First-principles data

According to r2SCAN, HfTi$_2$As$_2$ (P4/mbm) has a reflectance at 450 nm of 44 %, a reflectance at 550 nm of 49 %, a reflectance at 633 nm of 55 % and a reflectance at 650 nm of 55 %.
According to r2SCAN, SrAgAlSn$_2$ (I$\bar{4}$m2) has a reflectance at 450 nm of 56 %, a reflectance at 550 nm of 60 %, a reflectance at 633 nm of 54 % and a reflectance at 650 nm of 52 %.
According to r2SCAN, NiAuSn$_2$ (Pmmn) has a reflectance at 450 nm of 61 %, a reflectance at 550 nm of 64 %, a reflectance at 633 nm of 66 % and a reflectance at 650 nm of 67 %.
According to r2SCAN, CaAgSi (P$\bar{6}$m2) has a reflectance at 450 nm of 52 %, a reflectance at 550 nm of 55 %, a reflectance at 633 nm of 49 % and a reflectance at 650 nm of 48 %.
According to r2SCAN, ordered Hf$_{0.5}$Zr$_{1.5}$Ir (Pmc2$_1$) has a reflectance at 450 nm of 44 %, a reflectance at 550 nm of 48 %, a reflectance at 633 nm of 51 % and a reflectance at 650 nm of 51 %.
At the r2SCAN level, Hf$_2$IrZn (P4/mmm) shows a reflectance at 450 nm of 48 %, a reflectance at 550 nm of 54 %, a reflectance at 633 nm of 53 % and a reflectance at 650 nm of 53 %.
According to r2SCAN, Sc$_6$Rh$_2$Au (Immm) has a reflectance at 450 nm of 48 %, a reflectance at 550 nm of 54 %, a reflectance at 633 nm of 56 % and a reflectance at 650 nm of 56 %.
At the r²SCAN+rVV10 level, YTe (P63/mmc) shows a reflectance at 450 nm of 17 %, a reflectance at 550 nm of 40 %, a reflectance at 633 nm of 59 % and a reflectance at 650 nm of 61 %.